According to PET-OMat-S (machine-learned potential), triclinic Ni4PdSn (P-1) has a conventional cell volume (6 atoms) of 78.03 Å³ and a volume per atom of 13.01 Å³. According to PET-OMat-S (machine-learned potential), orthorhombic VNiCu (Imm2) has a volume of the conventional unit cell (Z = 2) of 70.71 Å³ and a volume per atom of 11.78 Å³. According to DFT-r2SCAN, orthorhombic YFe2Ga (Pmma) has a volume of the unit cell (Z = 2) of 137.0 Å³. At the r2SCAN+rVV10 level, monoclinic Cs2AgNbTe4 (C2) shows a unit-cell volume (16 atoms) of 641.4 Å³ and a volume per atom of 40.09 Å³. According to DFT-r2SCAN, ScPtCo2 (P4/mmm) has a volume of the unit cell of 56.63 Å³ and a number of formula units Z of 1. At the r2SCAN+rVV10 level, orthorhombic Ag2HgSiO4 (Fmm2) shows a unit cell volume (32 atoms) of 451.5 Å³ and a volume per atom of 14.11 Å³. According to r2SCAN-L, monoclinic Mn3Cu2IrSi6 (C2/m) has a unit-cell volume (24 atoms) of 280.0 Å³. At the DFT-r2SCAN level, monoclinic Ni3Rh2B2 (C2/m) shows a cell volume of 140.3 Å³, a number of atoms in the cell of 14 and a volume per atom of 10.02 Å³. At the DFT-PBE level, tetragonal Ni3Cu2Al5 (P4/mmm) shows a unit cell volume (10 atoms) of 125.8 Å³. According to MS-B86bl, CrB-type YGe has a unit cell volume (8 atoms) of 181.8 Å³. According to DFT-r2SCAN, monoclinic Cu3GeBr2F6 (C2/m) has a conventional cell volume (24 atoms) of 363.6 Å³. At the DFT-r2SCAN level, triclinic Na3Fe2O6 (P1) shows a unit cell volume (11 atoms) of 123.5 Å³.